Compound & Symmetry & System & Method & Remark & Result & measured \\
\hline
ScBr3 & No. 167 & - & PBEsol & - & G-modulus 19 GPa; elastic modulus (E) 44 GPa & - \\
bismuthinite (Bi2S3) & No. 62 & - & MS2 & - & elastic stiffness c33 62.7 GPa; elastic stiffness c44 31.3 GPa; elastic stiffness c66 5.6 GPa & - \\
Zr5Ga4 & No. 193 & - & r2SCAN & - & V/N 19 Å^3/atom & - \\
Ca3CoScO6 & No. 167 & - & r2SCAN+U & - & elastic constant C11 239 GPa; elastic constant C12 88.7 GPa; elastic constant C13 70.0 GPa; elastic constant C33 353 GPa; elastic constant C44 84.6 GPa; elastic constant C14 15.1 GPa & - \\
LaY5Al4 & No. 123 & - & PET-OMat-S (machine-learned potential) & - & elastic stiffness c44 48.28 GPa; Poisson's ratio (Hill) 0.262; polycrystalline longitudinal elastic wave velocity v_l 4.394 km s⁻¹; polycrystalline transverse sound velocity 2.495 km s⁻¹; Debye temperature (elastic) 279.4 K & - \\
CdI2-type SnSe2 & - & - & PBEsol+D3(BJ) & doubtful: it includes the strain energy of another functional's geometry & heat of formation -0.4 eV/atom & formation enthalpy -125 kJ/mol, or -0.432 eV/atom (298 K) \\
palmierite-type Ba3V2O8 (01-15)/tetragonal CuInSe2 (103) interface & - & - & r2SCAN+rVV10 with HSE06 band edges & - & hole barrier from the film into the substrate -3.50 eV; electron barrier from the substrate into the film 1.10 eV & - \\
film of α-Ti3SiC2 (0001) on cubic YH2 (111) & - & - & r2SCAN+rVV10 & - & work per unit area to separate the interface into two free surfaces 2.44 J/m2; minimum interfacial distance 2.78 Å; junction contact potential 2.19 eV & - \\
Mg2Mo3O8 & P63mc & Cr on Mg's site, site 2b at 1/3 2/3 0 & r2SCAN with HSE06 band edges & further charges may be stable & (2+/3+) triple donor level above the valence band 0.57 eV; (2+/3+) triple donor level below the conduction band 1.33 eV; (1+/2+) double donor level above the valence band 0.76 eV; (1+/2+) double donor level below the conduction band 1.15 eV; (0/1+) donor level above the valence band 1.27 eV; (0/1+) donor level below the conduction band 0.63 eV & - \\
Gd2WO6 & No. 19 & - & r2SCAN & - & pressure coefficient of the highest-frequency mode 3.8 cm-1/GPa; Grüneisen parameter of the highest-frequency mode 0.65; minimum Grüneisen coefficient of vibrational modes with wavenumbers of at least 50 cm-1 -0.5; modulus of volume elasticity 142 GPa & - \\
Pd8Au2Al & No. 12 & - & r2SCAN & - & Pd–Al nearest-neighbor distance 2.69 Å; shortest Pd–Pd distance 2.69 Å; Pd–Au nearest-neighbor distance 2.77 Å & - \\
film of rhombohedral CaCN2 (01-12) on orthorhombic MgSiN2 (010) & - & - & r2SCAN+rVV10 & - & work per unit area to separate the interface into two free surfaces 0.841 J/m2; minimum interfacial distance 2.09 Å; interfacial dipole shift -0.348 eV & - \\
kosmochlor (NaCrSi2O6) & - & (100) face, terminated by half a plane of NaCr, with O beneath, from the bulk band edges & r2SCAN+U & - & E_vac − E_CBM 1.0 eV & - \\
SrPd8P2 & No. 12 & - & r2SCAN & - & Sr 4d projected DOS at the Fermi level (states/eV per Sr atom) 0.18; Pd 4d projected DOS at the Fermi level (states/eV per Pd atom) 0.29; P 3p projected DOS at the Fermi level (states/eV per P atom) 0.40 & - \\
SiO2 (100) [I-42d]/chalcopyrite AgAlTe2 (110) interface & - & - & r2SCAN+rVV10 with HSE06 band edges & - & hole barrier from the film into the substrate -3.59 eV; electron barrier from the substrate into the film 2.28 eV & - \\
CaNbGe & No. 129 & - & r2SCAN & metallic, and in good metals electrons carry most of the heat & B/G 1.70; longitudinal wave velocity 4.69 km s⁻¹; transverse sound velocity 2.69 km s⁻¹; average elastic wave velocity v_m 2.99 km s⁻¹; θ_Debye 317 K; theoretical minimum κ_L 0.71 W m⁻¹ K⁻¹ & - \\
ordered SrTe0.75S0.25 & No. 13 & - & r2SCAN+rVV10 & without LO-TO splitting & highest Γ-point phonon frequency 184 cm^-1 & - \\
Zr2Ni3Sn2 & No. 160 & - & r2SCAN & - & G-modulus 55.7 GPa; elastic modulus (E) 148 GPa; ν 0.33; ρ 8.31 g cm⁻³; bulk modulus B 141 GPa; universal anisotropy 0.34 & - \\
film of fcc Rh (111) on cubic PtSn2 (111) & - & - & r2SCAN+rVV10 & - & work per unit area to separate the interface into two free surfaces 2.71 J/m2; minimum interfacial distance 2.64 Å; junction contact potential 0.95 eV & - \\
ordered GaSb0.5P0.5 & No. 122 & oxygen substituting for antimony (O_Sb), in the growth limit that most favours this defect & r2SCAN with HSE06 band edges & further charges may be stable & formation energy (charge +1, Fermi level at VBM) 2.07 eV; formation energy (charge 0, Fermi level at VBM) 2.81 eV; formation energy (charge -1, Fermi level at VBM) 3.32 eV & - \\
M'-YTaO4 & P2/c & at 600 K & r2SCAN & - & 100 × F_cubic/F_harmonic at classical thermal displacements 20; percentage contribution of four-phonon processes to the scattering of heat-carrying phonons 9; wave-like tunneling share of κ_L in percent 15 & - \\
fluorite-type PrH2 (111) on top of tetragonal AlInAs2 (112) [zincblende (110)] & - & - & r2SCAN+rVV10 with HSE06 band edges & this method failed a lab check: a barrier's change between two metals on one substrate; 4f levels left out & Schottky barrier height for electrons 0.30 eV; Schottky barrier height for holes 1.10 eV & - \\
TlPr2MnTe5 & No. 2 & - & r2SCAN & 4f moments left out & total magnetic moment per atom 0.0 Bohr magnetons per atom & - \\
La2PdPt3Sb4 & No. 115 & - & r2SCAN & - & ⟨V_Bader⟩(La) 23.1 Å³; ⟨V_Bader⟩(Pd) 20.6 Å³; ⟨V_Bader⟩(Pt) 24.7 Å³; ⟨V_Bader⟩(Sb) 22.3 Å³ & - \\
Pt2CrS6 & C2/m & - & r2SCAN+rVV10 & - & ρλ figure of merit along the worst transport axis 77.4 ×10⁻¹⁶ Ω m²; charge-current spin polarization P_j 37 % & - \\
YPt2B & P3212 & - & PBEsol & - & calculated highest occupied to lowest unoccupied eigenvalue gap 0.000 eV & - \\
Al2O3 glass & - & platinum in an interstitial position (Pt_i), mean of the individual site values & r2SCAN & the same calculation in HSE06 failed its lab check; a learned potential made the glass & (2+/3+) triple donor level above the valence band -0.52 eV; (1+/2+) double donor level above the valence band 1.29 eV; (0/1+) donor level above the valence band 1.35 eV; (1−/0) acceptor level above the valence band 3.79 eV; (0/2+) transition level above the valence band 1.32 eV & - \\
HfS2 & No. 194 & aluminum substituting for hafnium (Al_Hf) & r2SCAN+rVV10 with HSE06 band edges & - & (1−/0) acceptor level above the valence band 0.41 eV; (1−/0) acceptor level below the conduction band 1.47 eV & - \\
CuMg2InSe4 & No. 8 & - & HSE06+SOC & - & intrinsic S at T = 600 K (DOS scattering model) -835 μV/K; intrinsic S at T = 900 K (DOS scattering model) -550 μV/K & - \\
YTi2Rh2 & No. 139 & (100) face, 8.4 Å thin film & optB86b-vdW & - & N(E) within ~0.2 eV of E_F 1.362 states/eV per atom & - \\
Nd3TiSb5 & P63/mcm & - & HSE06 & 4f levels left out & calculated energy band gap 0.0 eV & - \\
NaTlReCl6 & No. 163 & - & r2SCAN+rVV10 & - & 6s-projected electron count per Tl site in the occupied bands 2.0; VBM-referenced center of mass of the occupied Tl 6s partial DOS -3.46 eV; 6p-projected electron count per Tl site in the occupied bands 0.7; 5d-projected electron count per Re site in the occupied bands 4.9; VBM-referenced center of mass of the occupied Re 5d partial DOS -3.06 eV; 3p-projected electron count per Cl site in the occupied bands 5.4 & - \\